DFT results

r²SCAN+U run on rhombohedral NiBiO3 in #146 finished: mh (∥ ab) = 3.7 mₑ, c-axis hole mass mh,c = 1.9 mₑ
DFT (r2SCAN) run on tetragonal ZnRu2La3 in #123 finished: absorption cross section per particle volume (C_abs/V) for a small sphere immersed in water, 400 to 700 nm = 13 μm²/μm³, absorption cross section per particle volume (C_abs/V) for a small sphere immersed in water, 700 to 1350 nm = 4.7 μm²/μm³
DFT (r2SCAN) run on monoclinic FeAs4 in #12 finished: NN Fe–As separation = 2.32 Å
r²SCAN + spin-orbit coupling run on orthorhombic Ga2SrTe4 in #66, hole transport (remark: The undoped crystal's own electrons and holes change the coefficient by 10 μV/K or more up to 10¹⁸ per cm³ at 600 K and up to 10¹⁹ at 900 K, and the second set's often at heavier doping and lower temperature too. Those values, of which some even have their sign reversed, hang on the gap, and on giving electrons and holes the same relaxation time. r2SCAN usually makes a gap too narrow. HSE06 gives these bands a gap of 0.85 eV) finished: peak τ-scaled power factor σS²/τ at 300 K = 6.9 ×10¹⁰ W/(m K² s), peak τ-scaled power factor σS²/τ at 600 K = 20 ×10¹⁰ W/(m K² s), peak τ-scaled power factor σS²/τ at 900 K = 32 ×10¹⁰ W/(m K² s)